Computed values

trigonal KCdNpCl6 [P-31c, No. 163]
functional: r2SCAN+U
unit-cell volume: 574.4 Å³
number of formula units Z: 2

rhombohedral Gd2H4S [R-3m, No. 166]
functional: r²SCAN
unit-cell volume (hexagonal axes, 21 atoms): 259.3 Å³

trigonal Hg2Zn2S3Se [P3m1, No. 156]
functional: PET-OMat-S (machine-learned potential)
unit-cell volume: 194.4 Å³
number of formula units Z: 1
volume per atom: 24.30 Å³

B20 RhSi [P213]
functional: r²SCAN
unit-cell volume (Z = 4): 102.6 Å³

In5Al2Sb7 [I-4m2]
functional: PET-OMat-S (machine-learned potential)
unit-cell volume (Z = 2): 969.2 Å³

tetragonal NaHg2GaO4 [I-42m, No. 121]
functional: r²SCAN
unit-cell volume: 246.1 Å³
number of atoms in the cell: 16

monoclinic ordered Mg0.4Zn0.6O [C2, No. 5]
functional: HSE
unit-cell volume: 237.7 Å³
number of atoms in the cell: 20

orthorhombic Cs2CePd3S6 [Fmmm, No. 69]
functional: r2SCAN+rVV10
unit-cell volume: 2518 Å³
number of atoms in the cell: 96

monoclinic CuAs2Te [C2/m, No. 12]
functional: r²SCAN
unit-cell volume (Z = 2): 165.8 Å³

Sr2CuN2 [I4/mmm]
functional: r²SCAN
unit-cell volume: 182.7 Å³
number of atoms in the cell: 10
volume per atom: 18.27 Å³

trigonal Li6Zn2In4Ga8Se12S5 [P-3m1, No. 164]
functional: r2SCAN+rVV10
unit-cell volume: 847.7 Å³
number of formula units Z: 1

orthorhombic Ta5B6 [Cmmm, No. 65]
functional: r²SCAN
unit-cell volume: 234.1 Å³
number of formula units Z: 2

triclinic Ag5Br5Cl2 [P-1, No. 2]
functional: r2SCAN+rVV10
unit-cell volume (12 atoms): 293.0 Å³
volume per atom: 24.42 Å³

tetragonal CdLaZnIn2 [I4mm, No. 107]
functional: GGA-PBEsol
unit-cell volume (Z = 2): 235.2 Å³

monoclinic cadmium metatantalate [C2/m, No. 12]
functional: PET-OMAD-S (machine-learned potential)
unit-cell volume: 238.9 Å³
number of formula units Z: 2

trigonal Ti3CdC2 [P-3m1, No. 164]
functional: r²SCAN
unit-cell volume: 79.92 Å³
number of atoms in the cell: 6